crystal  space group  functional  remark  result
YPt2Al2  P4/nmm  r2SCAN  -  total spin moment 0.00 μB/formula unit
ZrCrAs  Pnma  r²SCAN+rVV10  -  magnetic moment per formula unit 0.00 μB
hafnium manganese nickel phosphide HfMn$_{2}$Ni$_{20}$P$_{6}$  Fm$\bar{3}$m  PBE  -  net magnetic moment 0.00 μB per formula unit
iseite (Mn$_{2}$Mo$_{3}$O$_{8}$)  -  r2SCAN  -  net magnetic moment 0.00 μB/formula unit
Mn3O2F6  C2/m  r²SCAN+U  -  magnetic moment per formula unit 0.00 μB
lithium lanthanum tungsten hydride LiLaWH$_{9}$  P$\bar{6}$m2  PBEsol  -  magnetic moment 0.00 μB/formula unit
FeTiO3F  P21  r²SCAN+U  -  total spin moment per formula unit 0.00 μB
Ag$_{2}$HgSiSe$_{2}$S$_{2}$  Pmn2$_{1}$  r2SCAN  -  total spin moment 0.00 μB per formula unit
zirconium tin oxide Zr$_{5}$Sn$_{3}$O  P6$_{3}$/mcm  r2SCAN  -  magnetic moment per formula unit 0.00 μB
Sr-Co-Ga compound SrCoGa$_{4}$  Pmma  r2SCAN  -  magnetic moment 0.00 μB/formula unit
Zn2GeSe4  I-4  HSE06  -  net magnetic moment 0.00 μB per formula unit
Ti-Fe-Pb compound TiFePb  P6$_{3}$/mmc  SCAN+rVV10  not the ground state; doubtful  magnetic moment 1.65 μB/formula unit